formula  symmetry  system  theory  strain energy [meV/atom]  average of the two in-plane principal stresses (tension taken as positive) [GPa]
Zn2GaAl  C2/m, #12  -1.2% biaxial strain in the (001) plane  PET-MAD-S 1.6 (machine-learned potential)  1.603  -1.408